Calculated properties

crystal & symmetry & functional & remark & result \\
\hline
PbF4 & C2/c & r²SCAN+D3(BJ) & doubtful: two programs disagree under rVV10 & unit cell volume (20 atoms) 242.6 Å³; volume per atom 12.13 Å³ \\
CaLaAgSeS2 & Imm2 & r2SCAN meta-GGA & - & unit cell volume 300.0 Å³; number of atoms in the cell 12 \\
ZnCa2Ge & P2_1/m & r2SCAN meta-GGA & - & unit cell volume 199.8 Å³; number of atoms in the cell 8 \\
Ga3In5S8 & C2 & AM05 & - & volume of the conventional unit cell (32 atoms) 762.7 Å³ \\
Ta3NbW2Mo2 & Pmm2 & PET-OMat-S (machine-learned potential) & - & unit cell volume 135.8 Å³; number of formula units Z 1 \\
Cu2La2O5 & Pbam & GGA-PBEsol & - & volume of the conventional unit cell 216.7 Å³; number of atoms in the cell 18; volume per atom 12.04 Å³ \\
CrNi2Ga2 & Pm & r2SCAN meta-GGA & - & cell volume V (Z = 16) 1088 Å³ \\
Sn2SeTe & Pmm2 & PET-OMat-S (machine-learned potential) & - & unit cell volume 124.1 Å³; number of atoms in the cell 4 \\
Zn3MgS4 & Pm & PBEsol+D3(BJ) & - & unit cell volume (8 atoms) 159.2 Å³; volume per atom 19.90 Å³ \\
Ti2ReCoNiGa & P3m1 & r2SCAN meta-GGA & - & unit cell volume 80.34 Å³; number of atoms in the cell 6 \\
Hf15AcLaSr15O48 & P1 & r²SCAN0 & - & cell volume V (Z = 1) 1099 Å³; volume per atom 13.74 Å³ \\
B19 PdTi & Pmma & optB88-vdW & - & cell volume (Z = 2) 62.40 Å³; volume per atom 15.60 Å³ \\
MgTi2Rh5B2 & P4/mbm & r2SCAN meta-GGA & - & cell volume V 254.8 Å³; number of atoms in the cell 20; volume per atom 12.74 Å³ \\
Al2Co4MnCr & P4/mmm & SevenNet-l3i5 (machine-learned potential) & - & unit cell volume 92.70 Å³; number of atoms in the cell 8; volume per atom 11.59 Å³ \\
CrRuCN & P6_3mc & r2SCAN meta-GGA & - & conventional cell volume (Z = 2) 73.41 Å³ \\
CsHf16Si16Sb9Te7 & Cm & r²SCAN+rVV10 & - & cell volume V 2315 Å³; number of atoms in the cell 98 \\